Calculated properties

compound	space group	case	functional	result
orthorhombic Sc₃Fe₄Ge₄	Immm, orthorhombic	-	r2SCAN	d_NN(Fe–Fe) 2.42 Å; nearest-neighbour Fe–Ge distance 2.43 Å; nearest-neighbour Sc–Ge distance 2.80 Å
cubic V₃Te	Pm-3n, cubic	-	r2SCAN	mean Bader charge on vanadium atoms 0.47 e; mean Bader charge on tellurium atoms -1.41 e
trigonal CsMgTlCl₆	P312, trigonal	(11-20) slab, 9.9 Å thin film	HISS+SOC	calculated energy gap 3.8 eV
Mg3In12Bi	P4/mmm	-	r2SCAN	electron occupation of the 6p subshell per bismuth atom 3.0; mean energy of the filled bismuth 6p states measured from the Fermi level -2.92 eV
Na2CsNbO4	I-42m	-	r2SCAN+D3(BJ)	V/N 18 Å^3/atom
Mg₂Y on AlN (000-1)	-	-	r2SCAN	specific interface energy γ_i 1.16 J/m^2
monoclinic Bi₂CuMnO₆	C2/m, monoclinic	-	r2SCAN+U	electron occupation of the 3d subshell per manganese atom 4.8; VBM-referenced center of mass of the occupied Mn 3d partial DOS -4.22 eV; electron occupation of the 2p subshell per oxygen atom 5.0; VBM-referenced center of mass of the occupied O 2p partial DOS -3.10 eV
triclinic Sr₃Ga₃N₅	P-1, triclinic	(100) slab, terminated by N over 2 Sr, from the bulk band edges	HSE06	E_vac − E_VBM 3.6 eV
ScMnNi4	F-43m	-	LDA	net magnetization 0.9 μB per atom
trigonal La₃Bi₂S	P-3m1, trigonal	-	r2SCAN+rVV10	interband ε_2 at 3 eV 9.9; interband ε_2 at 5 eV 8.7
trigonal CrSnTaO₆	P-31c, trigonal	-	r2SCAN+U	formation energy from the elements -2.4 eV/atom
RbSmSe₂ (11-20) (R-3m)/In₄Sn₃O₁₂ (001) (P-1) interface	-	-	r2SCAN+rVV10	ideal work of separation 1.42 J/m^2; shortest interfacial contact distance 2.23 Å; interfacial dipole -0.96 eV
tetragonal YFeRuB₂	I-4m2, tetragonal	-	r2SCAN	Y 4d partial density of states at the Fermi level per eV per Y atom 0.42; Fe 3d partial density of states at the Fermi level per eV per Fe atom 0.84; Ru 4d partial density of states at the Fermi level per eV per Ru atom 0.54; B 2p partial density of states at the Fermi level per eV per B atom 0.21
CaScAlSiO6	C2	-	r2SCAN	electric field gradient V_zz at Al -2.51 ×10²¹ V/m²; EFG asymmetry (Al) 0.43; abs(C_Q) for Al 8.89 MHz; highest pure quadrupole resonance frequency of aluminum 2.58 MHz; electric field gradient V_zz at Si -1.75 ×10²¹ V/m²; EFG asymmetry (Si) 0.39
orthorhombic Bi₂TiO₅	Cmc2₁, orthorhombic	(100) slab, terminated by O over Bi, O and TiO, from the bulk band edges	r2SCAN	E_vac − E_VBM 7.5 eV
tetragonal VNiIr₂	P4/mmm, tetragonal	-	r2SCAN	mean Bader charge on vanadium atoms 1.36 e; mean Bader charge on nickel atoms 0.08 e; mean Bader charge on iridium atoms -0.72 e
monoclinic Nb₂OF₈	P2/c, monoclinic	-	r2SCAN+rVV10	hydrostatic pressure coefficient of the energy gap 32.4 meV/GPa; calculated band-gap deformation potential dE_g/d ln V -0.45 eV; calculated logarithmic volume derivative of the minimum direct bandgap -0.23 eV; bulk modulus 13.8 GPa
orthorhombic Mn₂AlGaGe₂	Imma, orthorhombic	ferromagnetic (110) sheets with alternating magnetization	HSE06	calculated energy gap 0.0 eV
Li4Rh2TlIn	P-4m2	-	r2SCAN	electric field gradient V_zz at Rh 0.11 ×10²¹ V/m²; EFG asymmetry (Rh) 0.78; electric field gradient V_zz at In 0.14 ×10²¹ V/m²; EFG asymmetry (In) 0.00; abs(C_Q) for In 2.57 MHz; highest pure quadrupole resonance frequency of indium 0.429 MHz
tetragonal Ni₂PdPt	P4/mmm, tetragonal	-	r2SCAN	formation energy from the elements -0.1 eV/atom
hexagonal scandium antimonide (ScSb)	P6₃/mmc, hexagonal	optimized from the NiAs prototype	RPA@r2SCAN	relative energy (rocksalt phase = 0) -19.54 meV/atom
triclinic NiVO₃	P-1, triclinic	at a temperature of 300 K	r2SCAN+U	κ_ph ∥ a 13 W/(m·K); b-direction phonon thermal conductivity k_ph 12 W/(m·K); lattice thermal conductivity along the c axis 12 W/(m·K)
cubic NbRhGe	F-43m, cubic	point defect Ga_{Ge}, defect formation energy minimized over growth conditions	r2SCAN with HSE06 band edges	defect formation energy E^f for a mid-gap Fermi level 0.60 eV
tetragonal Zr₃Ni₄As₄	I-42m, tetragonal	-	r2SCAN	m_e* 0.78 m0